Simulation summary

Mn2Ir5GaB2 (space group #127) was studied in r²SCAN, where its magnitude of the Mn spin magnetic moment with spin-orbit coupling equals 4.04 μB.
Tl2Co3AcF12 (space group #148) was studied in r2SCAN+U, where its magnitude of the Co spin magnetic moment with spin-orbit coupling equals 2.82 μB and its total spin moment (SOC included) equals 9.99 μB per formula unit.
Within r²SCAN, Cr2FeIr (space group #47) is found to have a magnitude of the Cr spin magnetic moment with spin-orbit coupling of 2.80 μB, a magnitude of the Fe spin magnetic moment with spin-orbit coupling of 3.00 μB, a magnitude of the Ir spin magnetic moment with spin-orbit coupling of 0.23 μB and a total spin moment (SOC included) of 3.14 μB per formula unit.
Within r²SCAN, Fe3Pd3Pt2 (space group #65) is found to have a magnitude of the Pd spin magnetic moment with spin-orbit coupling of 0.38 μB, a magnitude of the Pt spin magnetic moment with spin-orbit coupling of 0.45 μB and a total spin moment (SOC included) of 11.80 μB per formula unit.
Within r²SCAN, Ni5IrPt6 (space group #71) is found to have a magnitude of the Ir spin magnetic moment with spin-orbit coupling of 0.57 μB, a magnitude of the Pt spin magnetic moment with spin-orbit coupling of 0.34 μB and a total spin moment (SOC included) of 6.73 μB per formula unit.
Ce3PuO8 (space group #65) was studied in r2SCAN+U, where its magnitude of the Pu spin magnetic moment with spin-orbit coupling equals 3.47 μB and its total spin moment (SOC included) equals 3.85 μB per formula unit.
KLi6WO6 (space group #166) was studied in r2SCAN+U, where its magnitude of the W spin magnetic moment with spin-orbit coupling equals 0.44 μB and its total spin moment (SOC included) equals 0.93 μB per formula unit.
Ag3IrO4 (space group #91) was studied in r²SCAN, where its magnitude of the Ir spin magnetic moment with spin-orbit coupling equals 0.57 μB.
Within r²SCAN, Cs4SrNp3O12 (space group #229) is found to have a magnitude of the Np spin magnetic moment with spin-orbit coupling of 0.89 μB.
Within r²SCAN, UPu6O12 (space group #148) is found to have a magnitude of the U spin magnetic moment with spin-orbit coupling of 0.98 μB, a magnitude of the Pu spin magnetic moment with spin-orbit coupling of 4.03 μB and a total spin moment (SOC included) of 29.04 μB per formula unit.